crystal	symmetry	case	method	remark	result	experimental value
YLuGe$_2$	Pbcm	2/2 superlattice	SevenNet-0 (machine-learned potential)	-	formation enthalpy -0.88 eV/atom	-
Rb$_2$MnF$_5$	P4/mmm	-	r2SCAN+U	-	averaged Rb self-IFC 33 N/m; averaged Mn self-IFC 435 N/m; averaged F self-IFC 103 N/m	-
NH$_4$BeF$_3$	P2$_1$/c	holes in the valence band	r2SCAN + SOC	The holes are so heavy that they may hop rather than move in bands, which the calculation assumes	maximum PF/τ at 300 K 7.6 ×10¹⁰ W/(m K² s); maximum PF/τ at 600 K 7.3 ×10¹⁰ W/(m K² s); maximum PF/τ at 900 K 6.6 ×10¹⁰ W/(m K² s)	-
BaGeO$_3$	P2$_1$2$_1$2$_1$	-	r²SCAN	-	300 K volume 17.31 Å³/atom; theoretical density at a temperature of 300 K 4.95 g/cc; bulk modulus without zero-point or thermal effects 55 GPa	BaGeO3 (hexagonal): density = 4.73 g/cm³
ordered AlSb$_{0.5}$As$_{0.5}$	I$\bar{4}$2d	-	r2SCAN + SOC	-	900 K thermoelectric power (TEP) without doping -200 uV/K	-
CsNa$_2$Cl$_3$·2H$_2$O	C2/c	free carriers (electrons)	r2SCAN + SOC	-	maximum PF/τ at 300 K 2.7 ×10¹⁰ W/(m K² s); maximum PF/τ at 600 K 7.5 ×10¹⁰ W/(m K² s); maximum PF/τ at 900 K 14 ×10¹⁰ W/(m K² s)	-
Y$_6$FeSi$_2$S$_{14}$	P3	(10$\bar{1}$0) face, terminated by a half-occupied layer of Fe, with S, S, Y and S beneath, from the bulk band edges	r²SCAN	-	surface EA 3.74 eV	-
amorphous SiBN:H (22 at.% Si, 27 at.% B, 27 at.% N and 24 at.% H, 2.616 g/cc)	-	-	r2SCAN+rVV10	a learned potential made the glass; the glass is under strong stress; this method failed its lab check; its conductivities tend to be low	Allen–Feldman (AF) thermal conductivity at T = 300 K 1.06 W/(m K); heat diffusivity at 300 K 0.479 mm²/s	-
reidite (ZrSiO4)	I41/a	-	r²SCAN	-	lowest zone-center optical phonon frequency (negative if imaginary) 200.0 cm⁻¹; average electronic part of the relative permittivity 4.227; long-wavelength refractive index n$_∞$ averaged over polarisation directions 2.056; linear birefringence (e-ray index minus o-ray index) -0.011	ZrSiO4 (phase not stated): electronic permittivity = 3.8 (from refractive index squared); ZrSiO4 (zircon, I41/amd): refractive index = 1.926 (at 589 nm, natural mineral), size of the birefringence = 0.055 (at 589 nm)
Fr$_2$CuF$_6$	I4/mmm	-	r2SCAN + SOC	-	μ$_{orb}$ of Cu (spins ∥ c) 0.052 μ_B; copper orbital moment m$_{orb}$ for S ∥ a 0.015 μ_B	-
Zr2Ni2Rh4B	I4/mmm	-	r²SCAN	-	Ni NQCC (absolute value) 2.30 MHz; highest ν$_{NQR}$(Ni) 1.15 MHz; EFG tensor eigenvalue V$_{zz}$ for Rh -5.28 ×10²¹ V/m²; Rh quadrupolar asymmetry parameter η$_Q$ 0.50; EFG tensor eigenvalue V$_{zz}$ for B 0.21 ×10²¹ V/m²; B quadrupolar asymmetry parameter η$_Q$ 0.00	-
Ca2Cu3AuGe4	P-4m2	-	r²SCAN	-	density of states at the Fermi level with spin-orbit coupling 0.35 per eV per atom	-
Si$_{0.34375}$Ge$_{0.53125}$Sn$_{0.125}$/Ge heterojunction on a (001) Ge substrate	-	-	HSE06 + SOC	-	conduction band offset ΔE$_c$ (positive if lower in Si$_{0.34375}$Ge$_{0.53125}$Sn$_{0.125}$) 0.000 eV; valence band offset ΔE$_v$ (positive if lower in Ge) -0.101 eV; computed band gap of Si$_{0.34375}$Ge$_{0.53125}$Sn$_{0.125}$ 0.817 eV; computed band gap of Ge 0.716 eV	-
TaNb$_2$VN$_4$	Pmm2	-	GGA-PBEsol	-	Hill shear modulus 237.5 GPa; aggregate Young's modulus Y (VRH) 578.6 GPa; VRH Poisson's ratio 0.218; longitudinal wave speed c$_L$ in a polycrystal 8.237 km/s; transverse acoustic velocity v$_T$ in polycrystalline form 4.947 km/s; elastic-constant Debye temperature T$_D$ 752.9 K	-
CaMg$_2$Cu$_2$	I4/mmm	-	MS1	-	formation enthalpy -0.09 eV/atom	-
V$_{10}$AgAu	C2/m	-	GGA-PBEsol	-	elastic-constant Debye temperature T$_D$ 394.4 K	-